PET-MAD-S 1.6 (machine-learned potential) run on AlB4N5 [I-4m2], at p = 5 GPa finished: mean lattice thermal conductivity at 300 K = 303.7 W/(m K), lattice thermal conductivity across the c axis at 300 K = 375.4 W/(m K), mean lattice thermal conductivity at 300 K with a single isotope of each element = 360.7 W/(m K)